When Li₂GeO₃ in Cmc2₁ (temperature: 600 K) is calculated with r2SCAN, the lattice thermal conductivity (κl) along [100] is 4.5 W/mK, the b-direction phonon thermal conductivity kph is 5.5 W/mK and the κL along c is 7.8 W/mK.